Calculated properties

Formula; Space group; System; Method; Remark; Result
Rh2Zn6Ga; C2/m, No. 12; -; DFT (r2SCAN); -; "modulus of rigidity 48.2 GPa; elastic modulus 129 GPa; negative ratio of transverse to axial strain 0.34; theoretical density 8.97 g cm⁻³; hydrostatic bulk modulus 134 GPa; universal anisotropy index A^U 1.6"
Cu2ZnIn2S5; Cm, No. 8; Li-for-Zn substitution (Li_Zn); r2SCAN with HSE06 band edges; -; "unpaired-spin count for q = 0 1; unpaired-spin count for q = -1 0.00"
TmAlS3; Ama2, No. 40; -; r2SCAN+rVV10; -; "electron effective mass along the a axis 0.27 m_0; electron effective mass along c 1.5 m_0; m_e* along b 3.2 m_0"
CuPtAsS2; Cmc2_1, No. 36; -; DFT (r2SCAN); -; DOS at the Fermi level (SOC included) 0.03 per eV per atom
Ba3CoON2; P4/mmm, No. 123; -; DFT (r2SCAN); -; "C11 97.1 GPa; C12 42.0 GPa; C13 45.8 GPa; C33 142 GPa; C44 25.6 GPa; C66 39.2 GPa"
C2H10Ga2Ge4N2O12; P-1, No. 2; -; r2SCAN+rVV10; -; formation enthalpy -1.21 eV atom⁻¹
TbCu4Hg; F-43m; -; DFT (r2SCAN); -; formation enthalpy -0.26 eV atom⁻¹
RbIrCdH6; P312, No. 149; -; r2SCAN+SOC; -; "spin splitting of the valence band 620 meV; spin splitting of the conduction band 13 meV"
Ni70W30 amorphous alloy; -; -; DFT (r2SCAN); "a learned potential made the glass; some cells are partly ordered"; mass per unit volume 13.1 g cm⁻³
BaRhIn; P2_13, No. 198; -; DFT (r2SCAN); -; "reflectivity (450 nm) 44 %; reflectivity (550 nm) 51 %; reflectivity (633 nm) 54 %; reflectivity (650 nm) 55 %"
BaNi2Ga; R-3m, No. 166; -; DFT (r2SCAN); -; "Bader volume averaged over Ba sites 28.9 Å3; Bader volume averaged over Ni sites 17.4 Å3; Bader volume averaged over Ga sites 19.4 Å3"
Ba2LaNbO6; C2/m, No. 12; -; hybrid DFT (HSE06); -; "unit-cell parameter a 10.50 Å; cell parameter along the b axis 6.080 Å; lattice constant c 6.144 Å; theoretical density 6.235 g cm⁻³; mean NN distance 2.173 Å; conventional-cell β 125.1 deg"